Ba3In(BO3)3 [R-3, rhombohedral], 600 K by r²SCAN => κ_ph 1.5 W/mK, monoisotopic lattice thermal conductivity 1.5 W/mK, κ_lat (grain size 100 nm) 1.3 W/mK, lattice component of thermal diffusivity 0.56 mm²/s, volumetric heat capacity at constant volume 2.61 MJ/(m³ K), heat-capacity-weighted relative anharmonic linewidth (% of phonon frequency) 6.0
Y5Rh4Pt [P4/mmm, tetragonal] by r²SCAN => elastic tensor component C11 158 GPa, elastic tensor component C12 94.5 GPa, elastic tensor component C13 102 GPa, elastic tensor component C33 148 GPa, elastic tensor component C44 37.9 GPa, elastic tensor component C66 37.6 GPa
PrMnGe [P4/nmm, tetragonal] by r²SCAN => shear modulus μ 52.0 GPa, elastic modulus (E) 126 GPa, Poisson's ratio 0.21, density 6.72 g/cc, bulk modulus −V(∂P/∂V) 73.8 GPa, universal anisotropy index A^U 0.12
CsI4 [P2_1/c, monoclinic] by r2SCAN+rVV10 => B_0 12 GPa
UCoGa [P-62m, hexagonal] by GGA-PBEsol => E_form -0.29 eV per atom
TaSi4C5 [P3m1, trigonal] by GFN1-xTB (tight binding) => lowest optical phonon frequency at Γ (imaginary shown as negative) 70.30 1/cm
Sr2CaAlO4F [Fmmm, orthorhombic], 300 K by r²SCAN => median heat-carrier MFP 7.3 nm, median group velocity of heat-carrying phonons 3.0 km s⁻¹, median phonon scattering time for heat-carrying modes 2.3 ps
Pt3Si [I4/mcm, tetragonal] by HISS => cell volume per atom 14.4 Å³/atom
Rh9Ir2Pd [P4/mmm, tetragonal] by r²SCAN => Fermi-level density of states g(E_F) in the presence of SOC 1.16 per eV per atom
Na2OsO4 [P-62m, hexagonal], electron carriers by r2SCAN + SOC (remark: The undoped crystal's own electrons and holes change the coefficient by 10 μV/K or more up to 10¹⁸ per cm³ at 300 K, up to 10²⁰ at 600 K and up to 10²¹ at 900 K, and the second set's often at heavier doping and lower temperature too. Those values, of which some even have their sign reversed, hang on the gap, and on giving electrons and holes the same relaxation time. r2SCAN usually makes a gap too narrow. HSE06 gives these bands a gap of 1.79 eV; The electrons are so heavy that they may hop rather than move in bands, which the calculation assumes) => S (600 K, doping 1e+18 cm⁻³) 514 μV K⁻¹, S (600 K, doping 1e+19 cm⁻³) 457 μV K⁻¹, S (600 K, doping 1e+20 cm⁻³) -280 μV K⁻¹, S (600 K, doping 1e+21 cm⁻³) -261 μV K⁻¹
W3Mo5 [C2] by r²SCAN => cell volume per atom 15.7 Å³/atom
Ba4Ir3O10 [P21/c] by r²SCAN => volume-specific absorption cross-section σ_abs/V of a small sphere in H₂O (400–700 nm) 4.4 μm²/μm³, volume-specific absorption cross-section σ_abs/V of a small sphere in H₂O (700–1350 nm) 12 μm²/μm³
a-Sc0.7Ga0.3O1.5 on InGaAs2 by dielectric-dependent PBE0 (remark: a learned potential made the glass; this method failed its lab check) => calculated insulator band gap 5.710 eV
Am4Pd3Au [Pmm2, orthorhombic] by r²SCAN => plasma energy ħω_p 2.97 eV, r.m.s. Fermi speed 3.90 ×10⁵ m/s, ρ_0 × λ 24.9 ×10⁻¹⁶ Ω m², ω_p,min 2.89 eV, maximum plasma energy ħω_p 3.06 eV, product of resistivity and electron mean free path along the most favourable axis 23.6 ×10⁻¹⁶ Ω m²
InAl5P6 [C222, orthorhombic] by WC (remark: doubtful: it includes the strain energy of another functional's geometry) => E_form -0.53 eV per atom
orthorhombic scandium aluminate (100)/cubic gallium arsenide (110) heterostructure by r2SCAN+rVV10 with HSE06 band edges => valence-band edge of ScAlO3 above that of GaAs -3.63 eV, conduction-band edge of ScAlO3 above that of GaAs 1.60 eV